Simulation summary

formula; space group; method; result
MgZr2Al2; P4/mbm; DFT (r2SCAN); "conventional cell volume (10 atoms) 201.9 Å³; volume per atom 20.19 Å³"
Sr2Nb5O9; P4/mmm; r2SCANh; "conventional cell volume (Z = 1) 205.8 Å³; volume per atom 12.86 Å³"
Ba2GaGeN; P21/m; hybrid DFT (HSE06); conventional cell volume (Z = 2) 270.1 Å³
Zr4AgZn3; P4/mmm; DFT-PBEsol; conventional cell volume (8 atoms) 145.9 Å³
YSiBO5; P31; DFT (r2SCAN); "conventional cell volume 251.0 Å³; number of formula units Z 3"
gamma-CuTi-type TiAg; -; revPBE; "conventional cell volume (4 atoms) 72.00 Å³; volume per atom 18.00 Å³"
C9H8N2O2S; P21; r2SCAN+rVV10; "conventional cell volume 441.3 Å³; number of atoms in the cell 44; volume per atom 10.03 Å³"
AgBiPI; R3m; DFT-PBEsol; "conventional cell volume (hexagonal axes) 308.7 Å³; number of formula units Z 3"
EuPt2As2; P4/nmm; PBE+U; conventional cell volume (10 atoms) 202.6 Å³
Sn2PbTe3; P6322; hybrid DFT (HSE06); "conventional cell volume 403.4 Å³; number of formula units Z 2"
BaPd3Zn2; Cmmm; DFT (r2SCAN); "conventional cell volume 229.2 Å³; number of atoms in the cell 12"
PbSiTeO6; P-6c2; MACE-MPA-0 (machine-learned potential); conventional cell volume (18 atoms) 245.1 Å³